IrSbSe (space group Pca21), electron transport by HSE06 + SOC -> Seebeck coefficient S at T = 300 K and doping concentration 1e+18 cm⁻³ -435 μV K⁻¹, Seebeck coefficient S at T = 300 K and doping concentration 1e+19 cm⁻³ -242 μV K⁻¹, Seebeck coefficient S at T = 300 K and doping concentration 1e+20 cm⁻³ -85 μV K⁻¹, Seebeck coefficient S at T = 300 K and doping concentration 1e+21 cm⁻³ -47 μV K⁻¹
ZrAg5 (space group P4/mmm) by DFT (r2SCAN) -> compression modulus 102 GPa
RhCu3 (space group C2/m) by DFT (r2SCAN) -> cell volume per atom 12.2 Å^3/atom
Co2Pt (space group C2/m), spins up-down-up-down by DFT (r2SCAN) -> magnetic moment 0.00 Bohr magnetons per atom
Ca3Zr2NbN6 (space group C2/m) by DFT (r2SCAN) -> plasma frequency ω_p 3.52 eV, Fermi velocity v_F (rms) 6.02 ×10⁵ m/s, bulk resistivity × electron mean free path 24.3 ×10⁻¹⁶ Ω m², plasma frequency along the direction where it is lowest 3.38 eV, highest plasma frequency ω_p in any direction 3.70 eV, ρλ product along the best axis 22.0 ×10⁻¹⁶ Ω m²
UPdIn (space group P-62m) by DFT-PBEsol -> DOS within ~0.2 eV of E_F 2.319 states/eV per atom, spin polarisation near the Fermi level 77.00 %, maximum local spin moment 2.028 Bohr magnetons [experimental value: ordered moment = 1.5 μB (ZrNiAl type, single crystal, for U, square-up +-++- structure below 8.5 K, neutron diffraction)]
PdCuAl2 (space group Fm-3m) by DFT (r2SCAN) -> unscreened Drude ħω_p 7.66 eV, lowest plasmon energy 16.62 eV, solar-weighted absorptance of an optically thick sample 34 %, luminous transmittance of a 10 nm thick film 21 %, mean ε2 over 800–2500 nm (interband only, no Drude term) 2.4
Y3CBi (space group Cmcm) by DFT (r2SCAN) (remark: the magnetic order is undecided) -> magnetic moment 0.08 Bohr magnetons per atom
Ga2SnS (space group I-42d) by r²SCAN+SOC -> enthalpy of formation -0.29 eV/atom
CsGeSbBr6 (space group P312), constrained to the CsSnSbBr6 lattice by DFT (r2SCAN) -> mean NN distance 2.945 Å, Ge-site bond length averaged over the 6 nearest neighbours 2.857 Å
K5NpF9 (space group Cmc21) by r²SCAN+U -> magnetization 0.14 T
Eu2CdTl (space group Fm-3m) by DFT (r2SCAN) -> magnitude of m_s(Eu) with SOC 6.90 Bohr magnetons